LuV0.75Mn0.25O3 (space group Pnma), random alloy by r²SCAN+U -> E_f -3.19 eV atom⁻¹